Computed values

Calculations on WN on SiGe(001) with r²SCAN yield an interfacial energy σ of -1.42 J/m^2.
Calculations on C4H7Al3FN2O12P3 (#2) with r2SCAN+rVV10 yield a ΔH_f of -1.78 eV/atom.
Calculations on the (100) face of Cs2Te2 (#55) (top layer Cs, then Te) with r2SCAN+rVV10 yield a mean tensile surface stress (τ_11 + τ_22)/2 of -0.3 N/m.
Calculations on Ca2Rh5GeSi2 (P4/mbm) with r²SCAN yield a CIE L* of 77, a CIELAB a* of 0.00, a b* value of 6 and a C* (CIELAB color) of 6.
With r2SCAN+rVV10, we obtain for AsBiMg2Na2 (#99) an energy spacing of the two uppermost valence bands of 0.00 eV.
With r2SCAN+rVV10 with HSE06 band edges, we obtain for the hexagonal AuSn(10-11)/cubic InSb(100) interface (remark: this method failed a lab check: a barrier's change between two metals on one substrate) a φ_Bn of -0.0894 eV.
With r²SCAN, we obtain for MgPtAgIn (F-43m) an average Bader volume of Mg of 5.7 Å^3, an average Bader volume of Pt of 27.0 Å^3, an average Bader volume of Ag of 20.1 Å^3 and an average Bader volume of In of 17.2 Å^3.
Calculations on the Ag vacancy (V_Ag) in AgGaO4Zn2 (#121) (equilibrated with the crystal's decomposition phases) with r2SCAN with HSE06 band edges (remark: further charges may be stable) yield a formation energy in the 0 charge state with the Fermi level at the valence band maximum of 1.09 eV and a formation energy in the -1 charge state with the Fermi level at the valence band maximum of 1.93 eV.
Calculations on AgCuAsO4 (I-4) (+4.5% shear strain between [100] and [001]) with PBEsol yield a maximum local spin moment of 0.507 μB, a ΔE vs. the undeformed cell of 1.891 meV atom⁻¹ and a shearing stress of 1.022 GPa.
With PBEsol+SOC, we obtain for Au substituting for Ca (Au_Ca) in rock salt calcium oxide (#225) (substituted fraction x = 1/16) a total spin magnetic moment of the cell of 0.965 μB, a maximum local spin moment of 0.386 μB and a magnitude of the largest atomic orbital magnetic moment of 0.178 μB.
Calculations on Nb3B4 (Immm) (at 300 K) with r²SCAN yield a median phonon mean free path for heat conduction of 190 nm, a median velocity of the phonons responsible for heat conduction of 4.3 km s⁻¹ and a κ-weighted median phonon relaxation time of 44 ps.
With r2SCAN+U, we obtain for Ag2CuF6Ni (#14) a ΔE_hull of 7 meV atom⁻¹ and a mass density of 6.13 g/cm³.
Calculations on B3InNP3 (#6) with HSE06 yield a density of states within about 0.2 eV of the Fermi energy of 0.133 states/eV per atom.
With r2SCAN+U, we obtain for Na2Cu3(SeO3)4·4H2O (#14) a ΔE_hull of 0.0 meV atom⁻¹ and a mass density of 3.69 g/cm³.
With r²SCAN, we obtain for BaAgAl2Sn (I4mm) a zz component of the Al electric-field-gradient tensor in its principal axis system of 1.76 ×10²¹ V/m², an EFG asymmetry (Al) of 0.93, a magnitude of e²qQ/h at the Al site of 6.23 MHz, a highest nuclear quadrupole resonance frequency of aluminum of 1.67 MHz, a zz component of the Sn electric-field-gradient tensor in its principal axis system of -3.19 ×10²¹ V/m² and an EFG asymmetry (Sn) of 0.00.
With r2SCAN+rVV10, we obtain for the (10-2) surface of C4H6CdClN3O3S (P-1) (ending in H (out of O2H) over 2 O (out of O2H) and C, from the bulk band edges) a surface EA of 2.37 eV.